DFT results

tetragonal ScTiSb in I4/mmm was studied in r²SCAN, where its total spin moment per formula unit equals 0.00 μB.
Within r²SCAN, cubic Th3As4 in I-43d is found to have a total magnetic moment per formula unit of 0.00 μB.
tetragonal Ac2PtAs in P4/mmm was studied in r²SCAN, where its net magnetic moment per f.u. equals 0.00 μB.
Within r²SCAN, monoclinic CoMnFeCrN4 in Pc is found to have a total spin moment per formula unit of 2.0 μB.
Within r²SCAN, orthorhombic SiAsH in Pna21 is found to have a total magnetic moment per formula unit of 0.00 μB.
Within B1WC, hexagonal La3MnInS7 in P63 (remark: not the ground state) is found to have a net moment of 5.00 μB/formula unit.
isoferroplatinum (Pt3Fe) was studied in rev-vdW-DF2 (remark: other calculations of this phase find no net moment), where its total spin moment per formula unit equals 4.27 μB.
rhombohedral Sc2ZrC2 in R-3m was studied in r²SCAN, where its magnetic moment equals 0.00 μB per formula unit.
orthorhombic K4Na2Hg3PbSn2 in Cmcm was studied in r2SCAN+rVV10, where its net moment equals 0.00 μB/formula unit.
Within r²SCAN, tetragonal LaTiAl2O6 in P4/mmm (remark: another spin order may be lower) is found to have a magnetic moment of 1.0 μB per formula unit.
Within r2SCAN+D4, monoclinic ZnGeCl4 in P21/c is found to have a total magnetic moment of 0.00 μB per formula unit.
monoclinic Sr3Se2S in Cc was studied in r2SCAN+rVV10, where its magnetic moment equals 0.00 μB/formula unit.